Computed values

At the r2SCAN meta-GGA level, Pd6CuZn5 in Cmmm shows a field gradient Vzz (Cu) of -1.08 ×10²¹ V/m², a field gradient's asymmetry (Cu) of 0.16, a quadrupole coupling size (Cu) of 5.72 MHz and a highest NQR line (Cu) of 2.87 MHz.

According to r2SCAN meta-GGA, HfTaGa in Ima2 has a states at the Fermi level of 0.35 per eV per atom.

At the DD-RSH-CAM level, a Sc self-interstitial in Sc6WO12 (scandium tungsten oxide) in #148 (remark: further charges may be stable) shows a transition level above valence band (+3/+2) of 4.08 eV, a transition level below conduction band (+3/+2) of 1.58 eV, a transition level above valence band (+2/+1) of 4.55 eV and a transition level below conduction band (+2/+1) of 1.10 eV.

At the vdW-DF3-opt2 level, intermetallic PtRh4 in #87 shows a density of states within about 0.2 eV of the Fermi level of 1.463 states/eV per atom.

At the r2SCAN meta-GGA level, K2CN2 in C2/m shows an electrons per atom (filled shells, K 3p) of 6.0, a band centre from the valence band top (filled shells, K 3p) of -13.15 eV, an electrons per atom (filled shells, C 2p) of 2.0, a band centre from the valence band top (filled shells, C 2p) of -4.30 eV, an electrons per atom (filled shells, N 2p) of 4.1 and a band centre from the valence band top (filled shells, N 2p) of -2.39 eV.

According to r2SCAN+rVV10, a neutral Ge vacancy in MgGe2Te2 in #164 (germanium-rich environment) has a defect formation energy of 1.14 eV.

At the r2SCANh level, mullite-type PbAlO(BO3) shows a calculated least direct gap of 4.20 eV.

According to GW (G0W0 from r2SCAN), orthorhombic molybdenum hexafluoride ([001] axis strained uniaxially by +1.5%) has a calculated smallest direct gap of 7.627 eV.

At the r2SCAN meta-GGA level, Y5Ge4 (yttrium germanide) in #64 shows an absorption of a small sphere in water (400 to 700 nm) of 16 μm²/μm³ and an absorption of a small sphere in water (700 to 1350 nm) of 5.9 μm²/μm³.

At the r2SCAN meta-GGA level, SrRhAl9 in P63/mmc shows a permittivity at 633 nm (ε1) of -8.9 and a permittivity at 633 nm (ε2) of 35.

According to HSE06 hybrid DFT, rubidium hydroxide(0 1 0) in #36 (top layer H, then O, from the bulk band edges) has a surface electron affinity of -0.65 eV.

At the r2SCAN meta-GGA level, wadeite-type Rb2TiSi3O9 shows a hole mass (in the ab plane) of 6.7 m_e and a hole mass (along c) of 2.6 m_e.

According to r2SCAN+rVV10 shifted to the HSE06 gap, Cs2Pm2PaSe6 (cesium promethium protactinium selenide) in #12 has a refractive index at 589 nm (perpendicular to the ab plane) of 2.16, a refractive index at 589 nm (along b) of 2.50 and a refractive index at 589 nm (along a) of 2.50.

At the r2SCAN meta-GGA level, Sc3Hf2TaN6 (scandium hafnium tantalum nitride) in #12 shows a bulk modulus of 255 GPa.

According to r2SCAN meta-GGA, Rb2SrZn2O4 (rubidium strontium zinc oxide) in #12 has an energy above hull of 33 meV/atom, a cohesive energy of 3.76 eV/atom and a density of 4.79 g/cm³.

According to r2SCAN with spin–orbit coupling, electrons in Ge4Se3S in Pmn21 (remark: The undoped crystal's own electrons and holes change the coefficient by 10 μV/K or more up to 10¹⁸ per cm³ at 900 K, and the second set's often at heavier doping and lower temperature too. Those values hang on the gap, and on giving electrons and holes the same relaxation time. r2SCAN usually makes a gap too narrow. HSE06 gives these bands a gap of 1.11 eV) has a highest power factor over relaxation time (with a coefficient of at least 100 microvolt per K, 300 K) of 17 ×10¹⁰ W/(m K² s).

At the r2SCAN meta-GGA level, RbLuP2O7 in P21/c shows a bulk over shear modulus of 1.41, a longitudinal sound speed of 4.28 km/s, a transverse sound speed of 2.59 km/s, a mean sound speed of 2.86 km/s, a Debye temperature of 340 K and a minimum lattice thermal conductivity of 0.84 W/(m K).

According to HSE06 hybrid DFT, interstitial O in alpha-quartz-type GaAsO4 in P3121 has a transition level above valence band (+2/0) of 1.94 eV, a transition level below conduction band (+2/0) of 3.47 eV, a transition level above valence band (0/-1) of 3.66 eV, a transition level below conduction band (0/-1) of 1.74 eV, a transition level above valence band (-1/-2) of 3.85 eV and a transition level below conduction band (-1/-2) of 1.56 eV.

According to HLE17, scheelite-type SrZnF4 (+1.5% (100) biaxial strain) has a calculated smallest direct gap of 7.344 eV.

At the r2SCAN with spin–orbit coupling level, intermetallic VFeRhIr in #119 shows a magnetic anisotropy constant of -2.01 MJ/m³ and a magnetic anisotropy energy of -0.34 meV per magnetic atom.

At the mBJ level, ordered AlAs0.2Sb0.8 in #44 shows a mean electron mass of 0.23 m_e.

According to r2SCAN meta-GGA, Zn2Sc2O5 (zinc scandium oxide) in #194 has a net moment of 0.00 μB/atom.

At the r2SCAN meta-GGA level, sodalite-type Li4Al3Ge3O12Br shows a largest shear thickness coupling k2 of 1.8 %, a largest clamped film e31f of 0.19 C/m² and a largest harvesting figure of 0.74 GPa.

Experimentally, Ag2GeO3 (phase not stated) has a band gap of 1.8 eV. According to HSE06 hybrid DFT, silver metagermanate in #19 has a calculated least direct gap of 1.33 eV and a calculated band gap with spin-orbit coupling of 1.30 eV.

At the r2SCAN meta-GGA level, intermetallic BaCu3 in #59 shows a bulk modulus of 50 GPa.

At the MACE-MPA-0 (machine-learned potential) level, intermetallic CoCu3(0 1 0) in #12 (7.4 Å thick) shows a surface energy of 1.65 J/m2.

According to r2SCAN with HSE06 band edges, Li on Ca's site in Sr5CaAl2O8F2 in Fmm2 (remark: further charges may be stable) has an emission width at 300 K (electron capture at charge 0) of 0.74 eV.

According to r2SCAN+rVV10, Hf2PS2 in #166 has a reflectance (450 nm) of 25 %, a reflectance (550 nm) of 35 %, a reflectance (633 nm) of 48 % and a reflectance (650 nm) of 47 %.

According to r2SCAN+rVV10, Ba2InUS6 (barium indium uranium sulfide) in #14 has a volume of 26.1 Å³/atom.

According to HSEsol, intermetallic Sc2Rh4PbAl in #123 has a calculated band gap of 0.00 eV.

According to r2SCAN with HSE06 band edges, a TiPt8/Ge (111) Schottky junction (remark: this method failed its lab check) has an electron barrier of 0.68 eV and a hole barrier of -0.03 eV.

At the r2SCAN meta-GGA level, intermetallic SrAg6In6 in #71 shows an interband ε2 (0.5 eV) of 80, an interband ε2 (0.75 eV) of 71, an interband ε2 (1 eV) of 64, an interband ε2 (1.25 eV) of 46, an interband ε2 (1.5 eV) of 37 and an interband ε2 (2 eV) of 21.